Simulation summary

lithium nitride in P6/mmm; MACE-MPA-0 (a learned potential that was trained on PBE), at its own relaxed structure and not DFT's; cell volume V (4 atoms): 43.76 Å³
Y2Rh in Fm-3m; vdW-DF-C09; unit cell volume: 303.0 Å³; number of atoms in the cell: 12; volume per atom: 25.25 Å³